{"formula": "BaTaO2N", "sg": "P4/mmm", "xc": "r²SCAN with spin–orbit coupling", "remark": "The undoped crystal's own electrons and holes change the coefficient by 10 μV/K or more up to 10¹⁹ per cm³ at 900 K, and the second set's often at heavier doping and lower temperature too. Those values hang on the gap, and on giving electrons and holes the same relaxation time. r2SCAN usually makes a gap too narrow. HSE06 gives these bands a gap of 1.43 eV", "intrinsic S at room temperature (DOS scattering model) [uV/K]": -143, "intrinsic S at T = 600 K (DOS scattering model) [uV/K]": -79, "intrinsic S at T = 900 K (DOS scattering model) [uV/K]": -120}
{"formula": "As1 In1 O1 Sr1", "sg": "P6_3mc", "xc": "HSE06 with spin–orbit coupling", "intrinsic S at T = 900 K (DOS scattering model) [uV/K]": -878}
{"formula": "β-silver aluminium oxide", "xc": "r²SCAN with spin–orbit coupling", "remark": "The undoped crystal's own electrons and holes change the coefficient by 10 μV/K or more up to 10¹⁸ per cm³ at 900 K, and the second set's often at heavier doping and lower temperature too. Those values hang on the gap, and on giving electrons and holes the same relaxation time. r2SCAN usually makes a gap too narrow. HSE06 gives these bands a gap of 2.35 eV", "intrinsic S at T = 900 K (DOS scattering model) [uV/K]": -653}
{"formula": "PtAsP", "sg": "P213", "xc": "HSE06 with spin–orbit coupling", "intrinsic S at T = 600 K (DOS scattering model) [uV/K]": -430, "intrinsic S at T = 900 K (DOS scattering model) [uV/K]": -164}
{"formula": "As4 In2 Sn1 Zn1", "sg": "I-42m", "xc": "HSE06 with spin–orbit coupling", "intrinsic S at room temperature (DOS scattering model) [uV/K]": -813, "intrinsic S at T = 600 K (DOS scattering model) [uV/K]": -387, "intrinsic S at T = 900 K (DOS scattering model) [uV/K]": -246}
{"formula": "Ag2 S3", "sg": "Fdd2", "xc": "r²SCAN with spin–orbit coupling", "remark": "The undoped crystal's own electrons and holes change the coefficient by 10 μV/K or more up to 10¹⁸ per cm³ at 900 K, and the second set's often at heavier doping and lower temperature too. Those values hang on the gap, and on giving electrons and holes the same relaxation time. r2SCAN usually makes a gap too narrow. HSE06 gives these bands a gap of 1.71 eV", "intrinsic S at T = 600 K (DOS scattering model) [uV/K]": 612, "intrinsic S at T = 900 K (DOS scattering model) [uV/K]": 477}
{"formula": "β-ZnP2", "sg": "P21/c", "xc": "r²SCAN with spin–orbit coupling", "remark": "The undoped crystal's own electrons and holes change the coefficient by 10 μV/K or more up to 10¹⁸ per cm³ at 900 K, and the second set's often at heavier doping and lower temperature too. Those values hang on the gap, and on giving electrons and holes the same relaxation time. r2SCAN usually makes a gap too narrow. HSE06 gives these bands a gap of 1.45 eV", "intrinsic S at T = 600 K (DOS scattering model) [uV/K]": -166, "intrinsic S at T = 900 K (DOS scattering model) [uV/K]": -7}
{"formula": "CaAl2Si2-type BaMg2As2", "xc": "HSE06 with spin–orbit coupling", "intrinsic S at T = 900 K (DOS scattering model) [uV/K]": -154}
{"formula": "Ag1 Er1 S2", "sg": "I4_1md", "xc": "r²SCAN with spin–orbit coupling", "intrinsic S at T = 900 K (DOS scattering model) [uV/K]": -682}
{"formula": "bismuth zinc titanate", "sg": "Cm", "xc": "r²SCAN with spin–orbit coupling", "intrinsic S at T = 900 K (DOS scattering model) [uV/K]": -649}
{"formula": "thulium pentaphosphide", "sg": "P2_1/m", "xc": "HSE", "intrinsic S at T = 600 K (DOS scattering model) [uV/K]": -314, "intrinsic S at T = 900 K (DOS scattering model) [uV/K]": -302}
{"formula": "alpha-ruthenium tetraphosphide", "sg": "P2_1/c", "xc": "r²SCAN with spin–orbit coupling", "remark": "The undoped crystal's own electrons and holes change the coefficient by 10 μV/K or more up to 10¹⁹ per cm³ at 900 K, and the second set's often at heavier doping and lower temperature too. Those values hang on the gap, and on giving electrons and holes the same relaxation time. r2SCAN usually makes a gap too narrow. HSE06 gives these bands a gap of 1.49 eV", "intrinsic S at T = 600 K (DOS scattering model) [uV/K]": 342, "intrinsic S at T = 900 K (DOS scattering model) [uV/K]": 206}